DFT results

Formula  Symmetry  System  Method  Remark  Result  measured
AuHf$_{3}$Pt$_{12}$  P4/mmm  -  r2SCAN meta-GGA  -  energy above the hull (EAH) 6 meV atom⁻¹; E$_{coh}$ 6.54 eV atom⁻¹; DOS at E$_{F}$ 0.52 per eV per atom; Sommerfeld parameter γ from the bare DOS at E$_{F}$ 19.5 mJ/(mol K²); calculated density 19.9 g/cm^3; heat of formation with spin-orbit effects included -0.849 eV atom⁻¹  -
amorphous Ta38Ti37Ni25  -  -  r2SCAN meta-GGA  a learned potential made the glass  electronic density of states at the Fermi energy 0.96 per eV per atom; bare Sommerfeld coefficient 2.8 ×10⁻⁴ k_B/K per atom  -
CrCuRh$_{6}$  P4/mmm  -  r2SCAN meta-GGA  -  energy above the hull (EAH) 31 meV atom⁻¹; E$_{coh}$ 5.05 eV atom⁻¹; DOS at E$_{F}$ 1.02 per eV per atom; Sommerfeld parameter γ from the bare DOS at E$_{F}$ 19.28 mJ/(mol K²); calculated density 11.36 g/cm^3  -
AgCo$_{2}$NiRh$_{2}$  Amm2  -  PBEsol+DMFT  -  Sommerfeld constant 89.88 mJ/(mol K²)  -
LaPd4In2Sn  R-3m  -  r2SCAN meta-GGA  -  energy above the hull (EAH) 111 meV atom⁻¹; E$_{coh}$ 4.19 eV atom⁻¹; DOS at E$_{F}$ 0.49 per eV per atom; Sommerfeld parameter γ from the bare DOS at E$_{F}$ 9.28 mJ/(mol K²); calculated density 9.28 g/cm^3; heat of formation with spin-orbit effects included -0.636 eV atom⁻¹  -
Co$_{2}$Hf$_{2}$InIr$_{2}$Sn  P$\bar{4}$m2  -  PBEsol+DMFT  -  Sommerfeld constant 73.272 mJ/(mol K²)  -
AcCmN$_{2}$  R$\bar{3}$m  -  r2SCAN meta-GGA  -  energy above the hull (EAH) 67 meV atom⁻¹; E$_{coh}$ 5.59 eV atom⁻¹; DOS at E$_{F}$ 0.04 per eV per atom; Sommerfeld parameter γ from the bare DOS at E$_{F}$ 0.13 ×10⁻⁴ k_B/K per atom; calculated density 11.3 g/cm^3; M$_{tot}$ 7 μB per formula unit  -
In$_{5}$RhY  P4/mmm  -  r2SCAN meta-GGA  -  energy above the hull (EAH) 0.0 meV atom⁻¹; E$_{coh}$ 3.62 eV atom⁻¹; DOS at E$_{F}$ 0.30 per eV per atom; Sommerfeld parameter γ from the bare DOS at E$_{F}$ 4.90 mJ/(mol K²); calculated density 7.97 g/cm^3  -
NiIr3Ga4  I4/mmm  -  r2SCAN meta-GGA  -  energy above the hull (EAH) 35 meV atom⁻¹; E$_{coh}$ 5.08 eV atom⁻¹; DOS at E$_{F}$ 0.28 per eV per atom; Sommerfeld parameter γ from the bare DOS at E$_{F}$ 5.20 mJ/(mol K²); calculated density 13.98 g/cm^3; heat of formation with spin-orbit effects included -0.383 eV atom⁻¹  -
Mg8SnBi2  C2/m  -  r2SCAN meta-GGA  -  energy above the hull (EAH) 113 meV atom⁻¹; E$_{coh}$ 2.06 eV atom⁻¹; DOS at E$_{F}$ 0.38 per eV per atom; Sommerfeld parameter γ from the bare DOS at E$_{F}$ 9.8 mJ/(mol K²); calculated density 4.58 g/cm^3; heat of formation with spin-orbit effects included -0.093 eV atom⁻¹  -
CoRu$_{5}$Sn$_{6}$  C2/m  -1.2% biaxial strain parallel to (001)  PBEsol+DMFT  -  Sommerfeld constant 68.02 mJ/(mol K²)  -
Y2SbAs  P4/mmm  -  r2SCAN meta-GGA  -  linear CTE α$_{avg}$ (300 K) 10.88 10⁻⁶/K; overall Grueneisen parameter (T = 300 K) 1.593; C$_{P}$(T = 300 K) 97.44 J/(mol K); entropy at 298.15 K 148.88 J/(mol K)  -
Ca3YZn4  Amm2  -  r²SCAN, quasi-harmonic to first order, at constant pressure, with the electrons' part, if any  -  C$_{P}$ (r²SCAN, T = 300 K) 202.4 J/(mol K)  -
CaMg$_{3}$Zn  P2$_{1}$/m  -  r2SCAN meta-GGA  -  energy above the hull (EAH) 17 meV atom⁻¹; E$_{coh}$ 1.86 eV atom⁻¹; DOS at E$_{F}$ 0.46 per eV per atom; Sommerfeld parameter γ from the bare DOS at E$_{F}$ 5.45 mJ/(mol K²); calculated density 2.44 g/cm^3  -
CaMnN$_{4}$Ti$_{2}$  Cmcm  -  r2SCAN meta-GGA  -  energy above the hull (EAH) 107 meV atom⁻¹; E$_{coh}$ 5.58 eV atom⁻¹; DOS at E$_{F}$ 0.35 per eV per atom; Sommerfeld parameter γ from the bare DOS at E$_{F}$ 6.56 mJ/(mol K²); calculated density 4.67 g/cm^3  -
Co$_{2}$RuW  Pmm2  SL with (m, n) = (3, 3)  PBEsol+DMFT  -  Sommerfeld constant 13.972 mJ/(mol K²)  -
Ga$_{2}$IrNi$_{3}$Re$_{2}$  P$\bar{4}$m2  lattice parameters set to Mn$_{2}$IrNi$_{3}$Ga$_{2}$ values  PBEsol+DMFT  -  Sommerfeld constant 18.272 mJ/(mol K²)  -
ScTi2Pd8  C2/m  -  r2SCAN meta-GGA  -  energy above the hull (EAH) 72 meV atom⁻¹; E$_{coh}$ 4.87 eV atom⁻¹; DOS at E$_{F}$ 0.56 per eV per atom; Sommerfeld parameter γ from the bare DOS at E$_{F}$ 14.6 mJ/(mol K²); calculated density 9.74 g/cm^3  -
AlBa$_{6}$Cu$_{2}$  Immm  -  r2SCAN meta-GGA  -  energy above the hull (EAH) 83 meV atom⁻¹; E$_{coh}$ 2.64 eV atom⁻¹; DOS at E$_{F}$ 0.80 per eV per atom; Sommerfeld parameter γ from the bare DOS at E$_{F}$ 17.01 mJ/(mol K²); calculated density 4.36 g/cm^3  -
Co$_{8}$Nb$_{3}$Pt  P3m1  at a pressure of 12 GPa  PBEsol+DMFT  -  Sommerfeld constant 68.36 mJ/(mol K²)  -
SeTe$_{2}$  P6$_{3}$/mmc  -  r²SCAN+rVV10  -  energy above the hull (EAH) 121 meV atom⁻¹; E$_{coh}$ 2.47 eV atom⁻¹; DOS at E$_{F}$ 0.09 per eV per atom; Sommerfeld parameter γ from the bare DOS at E$_{F}$ 0.63 mJ/(mol K²); calculated density 6.51 g/cm^3; heat of formation with spin-orbit effects included 0.103 eV atom⁻¹  -
AsBaGeRh$_{2}$  Fmm2  -  PBEsol+DMFT  -  Sommerfeld constant 5.810 mJ/(mol K²)  -
Ag$_{2}$GaMg$_{3}$  P4/mmm  -  r2SCAN meta-GGA  -  energy above the hull (EAH) 16 meV atom⁻¹; E$_{coh}$ 2.47 eV atom⁻¹; DOS at E$_{F}$ 0.27 per eV per atom; Sommerfeld parameter γ from the bare DOS at E$_{F}$ 3.78 mJ/(mol K²); calculated density 5.45 g/cm^3  -
AuGaZr$_{2}$  P4/mmm  -  r2SCAN meta-GGA  -  energy above the hull (EAH) 85 meV atom⁻¹; E$_{coh}$ 4.99 eV atom⁻¹; DOS at E$_{F}$ 0.84 per eV per atom; Sommerfeld parameter γ from the bare DOS at E$_{F}$ 7.88 mJ/(mol K²); calculated density 9.81 g/cm^3; heat of formation with spin-orbit effects included -0.594 eV atom⁻¹  -
Co$_{2}$IrNi$_{2}$  P4/n  SL with (m, n) = (2, 2)  PBEsol+DMFT  -  Sommerfeld constant 32.775 mJ/(mol K²)  -
AgIn$_{4}$MnS$_{8}$  R3m  -  r2SCAN meta-GGA  -  energy above the hull (EAH) 23 meV atom⁻¹; E$_{coh}$ 3.54 eV atom⁻¹; DOS at E$_{F}$ 0.20 per eV per atom; Sommerfeld parameter γ from the bare DOS at E$_{F}$ 6.6 mJ/(mol K²); calculated density 4.69 g/cm^3  -
TeTi$_{5}$  Cmmm  at a pressure of 8 GPa  PBEsol+DMFT  -  Sommerfeld constant 25.038 mJ/(mol K²)  -
Bi$_{2}$Se$_{5}$Sn$_{2}$  P$\bar{3}$m1  -  r²SCAN+rVV10  -  isochoric molar heat capacity at 50 K 125.1 J/(mol K); isochoric molar heat capacity at 100 K 189.0 J/(mol K); isochoric molar heat capacity at 200 K 214.2 J/(mol K); isochoric molar heat capacity at 298 K 219.6 J/(mol K); isochoric molar heat capacity at 600 K 223.2 J/(mol K); isochoric molar heat capacity at 1000 K 224.1 J/(mol K)  -
post-perovskite CaO$_{3}$Sn  -  -  PET-OMAD-S (machine-learned potential)  -  linear CTE α$_{avg}$ (300 K) 9.434 10⁻⁶/K; overall Grueneisen parameter (T = 300 K) 1.434; C$_{P}$(T = 300 K) 100.70 J/(mol K); entropy at 298.15 K 97.75 J/(mol K)  CaO3Sn (Pnma): standard entropy = 83.7 J/(mol K) (298 K)
MnPSr  P4/nmm  -  r²SCAN+rVV10  -  energy above the hull (EAH) 80 meV atom⁻¹; E$_{coh}$ 3.88 eV atom⁻¹; DOS at E$_{F}$ 0.30 per eV per atom; Sommerfeld parameter γ from the bare DOS at E$_{F}$ 2.10 mJ/(mol K²); calculated density 3.95 g/cm^3  -
Pt$_{2}$Sr$_{3}$Zn$_{9}$  Immm  -  r2SCAN meta-GGA  -  energy above the hull (EAH) 70 meV atom⁻¹; E$_{coh}$ 2.54 eV atom⁻¹; DOS at E$_{F}$ 0.39 per eV per atom; Sommerfeld parameter γ from the bare DOS at E$_{F}$ 13.0 mJ/(mol K²); calculated density 7.51 g/cm^3; heat of formation with spin-orbit effects included -0.394 eV atom⁻¹  -
cubic CuSe$_{2}$  -  -  r²SCAN+rVV10, harmonic, at constant volume  -  harmonic vibrational heat capacity at 298 K calculated with r2SCAN 72.0 J/(mol K)  -